First-principles data

Task: estimate the r2SCAN+U result for VNb₂Sr₃O₉ (P3̄m1, #164).
Answer: conduction-band density-of-states effective mass 1.5 m_e, conduction band effective density of states N_c at 300 K 4.7e+19 cm^-3, energy difference from the first conduction band to the next with the same spin 0.19 eV, hole effective mass m_p* 1.9 m_e, hole density-of-states effective mass 5.1 m_e and N_v at 300 K 2.9e+20 cm^-3

Task: estimate the r2SCAN+rVV10 result for PuAgRbTe₃ (Cmcm, #63).
Answer: conduction-band density-of-states effective mass 11 m_e, conduction band effective density of states N_c at 300 K 9.1e+20 cm^-3, energy difference from the first conduction band to the next with the same spin 0.00 eV, hole effective mass m_p* 1.8 m_e, hole density-of-states effective mass 4.0 m_e and N_v at 300 K 2e+20 cm^-3